DFT results

cubic La₃GaN [#221] was studied in r2SCAN meta-GGA, where its surface energy of the lowest termination of the easiest face equals 0.71 J/m² and its work function of the lowest termination of the easiest face equals 2.56 eV.
cubic MnNi₇ [#225] was studied in r2SCAN+rVV10, where its surface energy of the lowest termination of the easiest face equals 2.37 J/m² and its work function of the lowest termination of the easiest face equals 4.92 eV.